DFT results

LDA run on atokite (Pd3Sn) finished: cell volume (Z = 1) = 61.10 Å³